First-principles data

Formula	Space group	Theory	Remark	Result
Rb3TbY2Te6	C2/m	r2SCAN+rVV10 shifted to the HSE06 gap	4f levels left out	computed absorption onset relative to the band gap 0.95 eV; photon energy hν at the 10 per micron onset of direct absorption 2.98 eV; direct-transition absorption coefficient α(589 nm) 0.00 per μm; photovoltaic efficiency limit of a 0.5 μm film from direct optical transitions 3.4 %
LiAgMoCl6	P-31c	r2SCAN+U shifted to the HSE06 gap	-	computed absorption onset relative to the band gap 0.20 eV; photon energy hν at the 10 per micron onset of direct absorption 3.71 eV; direct-transition absorption coefficient α(589 nm) 2.6 per μm; photovoltaic efficiency limit of a 0.5 μm film from direct optical transitions 25.8 %
BaMgBiH	P3m1	r2SCAN+rVV10 shifted to the HSE06 gap	-	computed absorption onset relative to the band gap 0.28 eV; photon energy hν at the 10 per micron onset of direct absorption 2.51 eV; direct-transition absorption coefficient α(589 nm) 0.00 per μm; photovoltaic efficiency limit of a 0.5 μm film from direct optical transitions 14.2 %
LaNb7O12	P21/c	r2SCAN shifted to the HSE06 gap	-	computed absorption onset relative to the band gap 0.25 eV; photon energy hν at the 10 per micron onset of direct absorption 1.79 eV; direct-transition absorption coefficient α(589 nm) 16 per μm; photovoltaic efficiency limit of a 0.5 μm film from direct optical transitions 26.7 %
Li4ZrS4	C2/m	r2SCAN shifted to the HSE06 gap	-	computed absorption onset relative to the band gap 0.05 eV; photon energy hν at the 10 per micron onset of direct absorption 3.35 eV; direct-transition absorption coefficient α(589 nm) 0.37 per μm; photovoltaic efficiency limit of a 0.5 μm film from direct optical transitions 18.8 %
GeAt2	P-3m1	r2SCAN+rVV10 shifted to the HSE06 gap	-	computed absorption onset relative to the band gap 0.29 eV; photon energy hν at the 10 per micron onset of direct absorption 2.50 eV; direct-transition absorption coefficient α(589 nm) 1.3 per μm; photovoltaic efficiency limit of a 0.5 μm film from direct optical transitions 20.6 %
RbGdTe4	P4/nbm	r2SCAN+rVV10 shifted to the HSE06 gap	-	computed absorption onset relative to the band gap 0.97 eV; photon energy hν at the 10 per micron onset of direct absorption 1.89 eV; direct-transition absorption coefficient α(589 nm) 16 per μm; photovoltaic efficiency limit of a 0.5 μm film from direct optical transitions 11.4 %
Te	R-3	r2SCAN+rVV10 shifted to the HSE06 gap	-	computed absorption onset relative to the band gap 0.14 eV; photon energy hν at the 10 per micron onset of direct absorption 1.15 eV; direct-transition absorption coefficient α(589 nm) 99 per μm; photovoltaic efficiency limit of a 0.5 μm film from direct optical transitions 25.9 %
Ho2SiI2	R-3m	r2SCAN+rVV10 shifted to the HSE06 gap	4f levels left out	computed absorption onset relative to the band gap 0.45 eV; photon energy hν at the 10 per micron onset of direct absorption 0.85 eV; photovoltaic efficiency limit of a 0.5 μm film from direct optical transitions 6.4 %
RbNa2AgF8	P-1	r2SCAN shifted to the HSE06 gap	-	computed absorption onset relative to the band gap 0.06 eV; photon energy hν at the 10 per micron onset of direct absorption 3.85 eV; direct-transition absorption coefficient α(589 nm) 0.00 per μm; photovoltaic efficiency limit of a 0.5 μm film from direct optical transitions 4.3 %
Ba8Mn8O21	Pm	r2SCAN+U shifted to the HSE06 gap	-	computed absorption onset relative to the band gap 0.14 eV; photon energy hν at the 10 per micron onset of direct absorption 3.08 eV; direct-transition absorption coefficient α(589 nm) 0.00 per μm; photovoltaic efficiency limit of a 0.5 μm film from direct optical transitions 9.2 %
FrLiTe	P4/nmm	r2SCAN shifted to the HSE06 gap with spin–orbit coupling	-	computed absorption onset relative to the band gap 0.17 eV; photon energy hν at the 10 per micron onset of direct absorption 3.36 eV; direct-transition absorption coefficient α(589 nm) 0.00 per μm; photovoltaic efficiency limit of a 0.5 μm film from direct optical transitions 10.7 %
Li2PbTcCl8	P-1	r2SCAN+rVV10 shifted to the HSE06 gap	-	computed absorption onset relative to the band gap 0.02 eV; photon energy hν at the 10 per micron onset of direct absorption 2.70 eV; direct-transition absorption coefficient α(589 nm) 0.00 per μm; photovoltaic efficiency limit of a 0.5 μm film from direct optical transitions 9.3 %
La3CrWO6S3	P63/m	r2SCAN shifted to the HSE06 gap	-	computed absorption onset relative to the band gap 0.05 eV; photon energy hν at the 10 per micron onset of direct absorption 3.29 eV; direct-transition absorption coefficient α(589 nm) 0.00 per μm; photovoltaic efficiency limit of a 0.5 μm film from direct optical transitions 8.5 %
AgBiSnTe3	P21/m	r2SCAN shifted to the HSE06 gap with spin–orbit coupling	-	computed absorption onset relative to the band gap 0.23 eV; photon energy hν at the 10 per micron onset of direct absorption 0.91 eV; direct-transition absorption coefficient α(589 nm) 72 per μm; photovoltaic efficiency limit of a 0.5 μm film from direct optical transitions 17.1 %
Ba2YAlTe5	Cmc21	r2SCAN+rVV10 shifted to the HSE06 gap	-	computed absorption onset relative to the band gap 0.26 eV; photon energy hν at the 10 per micron onset of direct absorption 3.16 eV; direct-transition absorption coefficient α(589 nm) 1.5 per μm; photovoltaic efficiency limit of a 0.5 μm film from direct optical transitions 19.6 %
MgCm2VO6	C2/m	r2SCAN+U shifted to the HSE06 gap	-	computed absorption onset relative to the band gap 0.43 eV; photon energy hν at the 10 per micron onset of direct absorption 4.20 eV; direct-transition absorption coefficient α(589 nm) 0.00 per μm; photovoltaic efficiency limit of a 0.5 μm film from direct optical transitions 2.7 %
V2O3(OH)3	P-1	r2SCAN+U shifted to the HSE06 gap	-	computed absorption onset relative to the band gap 0.09 eV; photon energy hν at the 10 per micron onset of direct absorption 1.81 eV
ordered La2Se2.5S0.5	Immm	r2SCAN+rVV10 shifted to the HSE06 gap	-	computed absorption onset relative to the band gap 0.97 eV; photon energy hν at the 10 per micron onset of direct absorption 3.30 eV; direct-transition absorption coefficient α(589 nm) 0.090 per μm; photovoltaic efficiency limit of a 0.5 μm film from direct optical transitions 9.3 %
CaLaTiO4	Aem2	r2SCAN+U shifted to the HSE06 gap	-	computed absorption onset relative to the band gap 0.28 eV; photon energy hν at the 10 per micron onset of direct absorption 2.15 eV; direct-transition absorption coefficient α(589 nm) 7.6 per μm; photovoltaic efficiency limit of a 0.5 μm film from direct optical transitions 19.5 %
Rb3ScCr2Se6	C2/m	r2SCAN+rVV10 shifted to the HSE06 gap	-	computed absorption onset relative to the band gap 0.37 eV; photon energy hν at the 10 per micron onset of direct absorption 2.30 eV; direct-transition absorption coefficient α(589 nm) 0.034 per μm; photovoltaic efficiency limit of a 0.5 μm film from direct optical transitions 15.4 %
KCuCoCl5	C2/c	r2SCAN+U+rVV10 shifted to the HSE06 gap	-	computed absorption onset relative to the band gap 0.04 eV; direct-transition absorption coefficient α(589 nm) 0.00 per μm; photovoltaic efficiency limit of a 0.5 μm film from direct optical transitions 16.7 %
Li2TaO3	C2/m	r2SCAN shifted to the HSE06 gap	-	computed absorption onset relative to the band gap 0.57 eV; photon energy hν at the 10 per micron onset of direct absorption 2.07 eV; photovoltaic efficiency limit of a 0.5 μm film from direct optical transitions 13.3 %
PbSbO2I	Cmcm	r2SCAN shifted to the HSE06 gap	-	computed absorption onset relative to the band gap 0.64 eV; photon energy hν at the 10 per micron onset of direct absorption 3.73 eV; direct-transition absorption coefficient α(589 nm) 0.00 per μm; photovoltaic efficiency limit of a 0.5 μm film from direct optical transitions 3.0 %
NiFe5(PO4)6	P1	r2SCAN+U shifted to the HSE06 gap	-	computed absorption onset relative to the band gap 0.01 eV; photon energy hν at the 10 per micron onset of direct absorption 1.48 eV; direct-transition absorption coefficient α(589 nm) 6.3 per μm; photovoltaic efficiency limit of a 0.5 μm film from direct optical transitions 31.6 %
SrCuSb	P63/mmc	r2SCAN+rVV10 shifted to the HSE06 gap	-	computed absorption onset relative to the band gap 1.16 eV; photon energy hν at the 10 per micron onset of direct absorption 2.02 eV; direct-transition absorption coefficient α(589 nm) 24 per μm; photovoltaic efficiency limit of a 0.5 μm film from direct optical transitions 3.6 %
GaPaMoO6	P42nm	r2SCAN shifted to the HSE06 gap	-	computed absorption onset relative to the band gap 0.01 eV; photon energy hν at the 10 per micron onset of direct absorption 1.83 eV; direct-transition absorption coefficient α(589 nm) 19 per μm; photovoltaic efficiency limit of a 0.5 μm film from direct optical transitions 28.5 %
K3Ho3ZrSe8	R-3m	r2SCAN+rVV10 shifted to the HSE06 gap	4f levels left out	computed absorption onset relative to the band gap 0.18 eV; photon energy hν at the 10 per micron onset of direct absorption 3.03 eV; direct-transition absorption coefficient α(589 nm) 0.00 per μm; photovoltaic efficiency limit of a 0.5 μm film from direct optical transitions 14.7 %
Sr2YPaAs4	P2/m	r2SCAN+rVV10 shifted to the HSE06 gap	-	computed absorption onset relative to the band gap 0.15 eV; photon energy hν at the 10 per micron onset of direct absorption 1.49 eV; direct-transition absorption coefficient α(589 nm) 33 per μm; photovoltaic efficiency limit of a 0.5 μm film from direct optical transitions 21.5 %
AgPS3	P42/mnm	r2SCAN+rVV10 shifted to the HSE06 gap	-	computed absorption onset relative to the band gap 0.52 eV; photon energy hν at the 10 per micron onset of direct absorption 3.51 eV; direct-transition absorption coefficient α(589 nm) 0.00 per μm; photovoltaic efficiency limit of a 0.5 μm film from direct optical transitions 4.1 %
Ba3GeAs4	Pnma	r2SCAN+rVV10 shifted to the HSE06 gap	-	computed absorption onset relative to the band gap 0.04 eV; photon energy hν at the 10 per micron onset of direct absorption 1.35 eV; direct-transition absorption coefficient α(589 nm) 31 per μm; photovoltaic efficiency limit of a 0.5 μm film from direct optical transitions 31.7 %
ordered ZnW0.5Mo0.5O3	P21/c	r2SCAN+U shifted to the HSE06 gap	-	computed absorption onset relative to the band gap 0.51 eV; photon energy hν at the 10 per micron onset of direct absorption 2.23 eV; direct-transition absorption coefficient α(589 nm) 5.2 per μm; photovoltaic efficiency limit of a 0.5 μm film from direct optical transitions 20.5 %